compound	symmetry	theory	remark	result
trigonal Ga<sub>2</sub>AlP<sub>3</sub>	P3m1	LDA	-	cell volume V 118.9 Å³; number of formula units Z 1
Sc2AgC	R-3m	HISS	doubtful: it relaxed to a cell whose proportions differ from the given one's by over 8%	unit-cell volume (hexagonal axes, Z = 3) 211.0 Å³; volume per atom 17.58 Å³